Calculated properties

chalcopyrite BCuS2 by r²SCAN+D3(BJ) => volume of the unit cell 221.6 Å³, number of atoms in the cell 16
cubic PtSTe (F-43m) by DFT (r2SCAN) => volume of the unit cell (Z = 16) 1209 Å³, volume per atom 25.18 Å³
tetragonal La2O4Zn (P42/ncm) by hybrid DFT (HSE06) => volume of the unit cell (Z = 4) 393.7 Å³
monoclinic Co16FeMo (C2/m) by DFT-PBEsol => volume of the unit cell 382.5 Å³, number of formula units Z 2
orthorhombic O4SiSn (Cmmm) by r²SCAN+rVV10 => volume of the unit cell 117.5 Å³, number of formula units Z 2
orthorhombic AsGaNi2 (Pmc21) by DFT (r2SCAN) => volume of the unit cell 107.6 Å³, number of atoms in the cell 8, volume per atom 13.45 Å³
trigonal InS3Si (P-31m) by HSE06+D3 => volume of the unit cell 222.7 Å³, number of atoms in the cell 10, volume per atom 22.27 Å³
tetragonal Ag2MgSiTe4 (I-4) by DFT-PBEsol => volume of the unit cell 485.9 Å³, number of atoms in the cell 16
orthorhombic BaMg4Si2 (Cmmm) by DFT (r2SCAN) => volume of the unit cell (14 atoms) 331.7 Å³
wolframite-type scandium tantalate by DFT (r2SCAN) => volume of the unit cell (Z = 2) 139.8 Å³
monoclinic Ca2CoNbO6 (P21/c) by DFT (r2SCAN) => volume of the unit cell (20 atoms) 219.8 Å³
TaIrGe (F-43m) by DFT (r2SCAN) => volume of the unit cell (Z = 4) 214.6 Å³